Calculated properties

InNbO4 [C2/m], Nb vacancy
functional: r²SCAN with HSE06 band edges
ZPL (h⁺ capture at q = -2): 2.56 eV
relaxation energy E_rel (hole capture, initial charge -2): 1.54 eV
average phonon energy ⟨ħω⟩ for hole trapping at a defect of charge -2: 39 meV
Huang–Rhys factor (lower bound) for hole capture in the -2 charge state: 39.2
classical barrier for nonradiative hole capture in charge state -2: 0.17 eV
PL peak position for radiative hole capture by the -2 charge state: 1.02 eV

fergusonite LaNbO4 [C2/c], chromium replacing niobium (Cr_{Nb})
functional: r²SCAN with HSE06 band edges
zero-phonon line for electron capture in charge state +1: 2.88 eV
Franck–Condon shift for electron capture at charge +1: 0.92 eV
average vibrational quantum for electron capture by a centre of charge +1: 86 meV
emission peak energy for radiative electron capture in charge state +1: 1.96 eV

indium phosphide (InP), strontium replacing indium (Sr_{In})
functional: DD-RSH-CAM
zero-phonon line for electron capture in charge state 0: 0.99 eV
Franck–Condon shift for electron capture at charge 0: 0.31 eV
average vibrational quantum for electron capture by a centre of charge 0: 19 meV
lower bound on the Huang–Rhys factor S for electron capture in charge state 0: 15.9
classical energy barrier to non-radiative electron capture by the defect in charge state 0: 0.38 eV
emission peak energy for radiative electron capture in charge state 0: 0.68 eV

Nd(IO3)3 [P21/c], O vacancy, site 4e at 0.33 0.59 0.88
functional: r²SCAN with HSE06 band edges
remark: further charges may be stable
zero-phonon line for electron capture in charge state +1: 3.10 eV
Franck–Condon shift for electron capture at charge +1: 1.09 eV
average vibrational quantum for electron capture by a centre of charge +1: 49 meV
classical energy barrier to non-radiative electron capture by the defect in charge state +1: 0.92 eV
emission peak energy for radiative electron capture in charge state +1: 2.01 eV
300 K emission peak width (FWHM) for capture of a CBM electron by the +1 charge state: 0.64 eV

tetragonal Cu2GaBS4 [I-4], sulfur antisite on the gallium site (S_{Ga})
functional: r²SCAN with HSE06 band edges
remark: further charges may be stable
ZPL (h⁺ capture at q = -2): 1.73 eV
relaxation energy E_rel (hole capture, initial charge -2): 0.25 eV
average phonon energy ⟨ħω⟩ for hole trapping at a defect of charge -2: 23 meV
classical barrier for nonradiative hole capture in charge state -2: 2.23 eV
PL peak position for radiative hole capture by the -2 charge state: 1.48 eV
luminescence band width at 300 K for capture of a hole by the defect with charge -2: 0.27 eV

zircon LuVO4, molybdenum replacing vanadium (Mo_{V})
functional: r²SCAN with HSE06 band edges
remark: further charges may be stable
ZPL (h⁺ capture at q = 0): 3.63 eV
relaxation energy E_rel (hole capture, initial charge 0): 1.04 eV
average phonon energy ⟨ħω⟩ for hole trapping at a defect of charge 0: 77 meV
Huang–Rhys factor (lower bound) for hole capture in the 0 charge state: 13.5
classical barrier for nonradiative hole capture in charge state 0: 1.63 eV
PL peak position for radiative hole capture by the 0 charge state: 2.60 eV

orthorhombic magnesium beryllium oxide (MgBeO2) [Pna2_1], missing oxygen atom (V_{O}), Wyckoff site 4a, x = 0.11, y = 0.15, z = 0.43
functional: r²SCAN with HSE06 band edges
remark: further charges may be stable
zero-phonon line for electron capture in charge state +2: 3.30 eV
Franck–Condon shift for electron capture at charge +2: 1.40 eV
average vibrational quantum for electron capture by a centre of charge +2: 69 meV
lower bound on the Huang–Rhys factor S for electron capture in charge state +2: 20.5
classical energy barrier to non-radiative electron capture by the defect in charge state +2: 0.64 eV
emission peak energy for radiative electron capture in charge state +2: 1.90 eV

monoclinic In2MoO4(TeO3)2 [P2_1/c], tin replacing indium (Sn_{In}), 4e site (0.18, 0.74, 0.13)
functional: r²SCAN+rVV10 with HSE06 band edges
ZPL (h⁺ capture at q = 0): 2.94 eV
relaxation energy E_rel (hole capture, initial charge 0): 0.96 eV
average phonon energy ⟨ħω⟩ for hole trapping at a defect of charge 0: 63 meV
classical barrier for nonradiative hole capture in charge state 0: 1.03 eV
PL peak position for radiative hole capture by the 0 charge state: 1.98 eV
luminescence band width at 300 K for capture of a hole by the defect with charge 0: 0.63 eV

C9H5CrNO4 [P21/c], Cl on O's site, site 4e at 0.45 0.62 0.05
functional: r²SCAN+rVV10 with HSE06 band edges
zero-phonon line for electron capture in charge state +1: 1.93 eV
Franck–Condon shift for electron capture at charge +1: 0.64 eV
average vibrational quantum for electron capture by a centre of charge +1: 67 meV
classical energy barrier to non-radiative electron capture by the defect in charge state +1: 0.64 eV
emission peak energy for radiative electron capture in charge state +1: 1.29 eV
300 K emission peak width (FWHM) for capture of a CBM electron by the +1 charge state: 0.53 eV

rhombohedral bismuth scandium telluride (BiScTe3) [R3m], hydrogen in an interstitial position (H_{i})
functional: r²SCAN+rVV10 with HSE06 band edges
zero-phonon line for electron capture in charge state 0: 0.73 eV
Franck–Condon shift for electron capture at charge 0: 0.43 eV
average vibrational quantum for electron capture by a centre of charge 0: 37 meV
lower bound on the Huang–Rhys factor S for electron capture in charge state 0: 11.6
classical energy barrier to non-radiative electron capture by the defect in charge state 0: 0.05 eV

Na5Nd4Si4O16F [I-4], Nd vacancy
functional: r²SCAN with HSE06 band edges
remark: further charges may be stable
zero-phonon line for electron capture in charge state -2: 3.71 eV
Franck–Condon shift for electron capture at charge -2: 1.38 eV
average vibrational quantum for electron capture by a centre of charge -2: 69 meV
lower bound on the Huang–Rhys factor S for electron capture in charge state -2: 20.0
classical energy barrier to non-radiative electron capture by the defect in charge state -2: 0.99 eV
emission peak energy for radiative electron capture in charge state -2: 2.33 eV

cubic ordered Mg0.25Cd0.75Te [P-43m], cobalt replacing magnesium (Co_{Mg})
functional: r²SCAN+rVV10 with HSE06 band edges
ZPL (h⁺ capture at q = -1): 1.66 eV
relaxation energy E_rel (hole capture, initial charge -1): 0.18 eV
average phonon energy ⟨ħω⟩ for hole trapping at a defect of charge -1: 13 meV
Huang–Rhys factor (lower bound) for hole capture in the -1 charge state: 13.5
classical barrier for nonradiative hole capture in charge state -1: 3.07 eV
PL peak position for radiative hole capture by the -1 charge state: 1.48 eV

In2TeSe4 [I4/m], Se vacancy
functional: r²SCAN+rVV10 with HSE06 band edges
remark: further charges may be stable
ZPL (h⁺ capture at q = -2): 1.66 eV
relaxation energy E_rel (hole capture, initial charge -2): 0.54 eV
average phonon energy ⟨ħω⟩ for hole trapping at a defect of charge -2: 10 meV
Huang–Rhys factor (lower bound) for hole capture in the -2 charge state: 55.3
classical barrier for nonradiative hole capture in charge state -2: 0.58 eV
PL peak position for radiative hole capture by the -2 charge state: 1.12 eV

rhombohedral ordered LiTa0.25Nb0.75O3 [R3], thulium replacing lithium (Tm_{Li}), Wyckoff site 3a, x = 0, y = 0, z = 0.5
functional: hybrid DFT (HSE06)
remark: further charges may be stable
ZPL (h⁺ capture at q = +1): 4.16 eV
relaxation energy E_rel (hole capture, initial charge +1): 0.63 eV
average phonon energy ⟨ħω⟩ for hole trapping at a defect of charge +1: 78 meV
Huang–Rhys factor (lower bound) for hole capture in the +1 charge state: 8.0
classical barrier for nonradiative hole capture in charge state +1: 4.93 eV
PL peak position for radiative hole capture by the +1 charge state: 3.53 eV

rhombohedral ordered SrSe0.75S0.25 [R-3m], chromium replacing strontium (Cr_{Sr}), crystallographic site 6c, frac. coords. [0, 0, 0.13]
functional: r²SCAN+rVV10 with HSE06 band edges
zero-phonon line for electron capture in charge state +1: 1.75 eV
average vibrational quantum for electron capture by a centre of charge +1: 21 meV

chalcopyrite CdSiAs2, arsenic antisite on the cadmium site (As_{Cd})
functional: r²SCAN with HSE06 band edges
ZPL (h⁺ capture at q = 0): 0.87 eV
relaxation energy E_rel (hole capture, initial charge 0): 0.38 eV
average phonon energy ⟨ħω⟩ for hole trapping at a defect of charge 0: 20 meV
Huang–Rhys factor (lower bound) for hole capture in the 0 charge state: 19.1
classical barrier for nonradiative hole capture in charge state 0: 0.16 eV
PL peak position for radiative hole capture by the 0 charge state: 0.49 eV

rhombohedral BaGeF6 [R-3m], potassium replacing barium (K_{Ba})
functional: r²SCAN with HSE06 band edges
remark: further charges may be stable
zero-phonon line for electron capture in charge state 0: 6.53 eV
Franck–Condon shift for electron capture at charge 0: 2.33 eV
average vibrational quantum for electron capture by a centre of charge 0: 39 meV
lower bound on the Huang–Rhys factor S for electron capture in charge state 0: 59.7
classical energy barrier to non-radiative electron capture by the defect in charge state 0: 1.90 eV
emission peak energy for radiative electron capture in charge state 0: 4.21 eV

huntite-type NdGa3(BO3)4, cobalt replacing gallium (Co_{Ga})
functional: r²SCAN with HSE06 band edges
zero-phonon line for electron capture in charge state +1: 5.45 eV
Franck–Condon shift for electron capture at charge +1: 0.81 eV
average vibrational quantum for electron capture by a centre of charge +1: 106 meV
lower bound on the Huang–Rhys factor S for electron capture in charge state +1: 7.6
classical energy barrier to non-radiative electron capture by the defect in charge state +1: 6.66 eV
emission peak energy for radiative electron capture in charge state +1: 4.64 eV

orthorhombic SrTeO4 [Pbcn], nitrogen replacing oxygen (N_{O}), on the 8d position, fractional coordinates 0.19, 0.46, 0.57
functional: r²SCAN with HSE06 band edges
ZPL (h⁺ capture at q = -1): 2.29 eV
relaxation energy E_rel (hole capture, initial charge -1): 1.12 eV
average phonon energy ⟨ħω⟩ for hole trapping at a defect of charge -1: 49 meV
Huang–Rhys factor (lower bound) for hole capture in the -1 charge state: 22.9
classical barrier for nonradiative hole capture in charge state -1: 0.30 eV
PL peak position for radiative hole capture by the -1 charge state: 1.17 eV

orthorhombic cesium erbium zinc selenide (CsErZnSe3) [Cmcm], missing zinc atom (V_{Zn})
functional: r²SCAN+rVV10 with HSE06 band edges
zero-phonon line for electron capture in charge state -1: 1.98 eV
Franck–Condon shift for electron capture at charge -1: 0.62 eV
average vibrational quantum for electron capture by a centre of charge -1: 15 meV
lower bound on the Huang–Rhys factor S for electron capture in charge state -1: 41.0
classical energy barrier to non-radiative electron capture by the defect in charge state -1: 0.74 eV
emission peak energy for radiative electron capture in charge state -1: 1.35 eV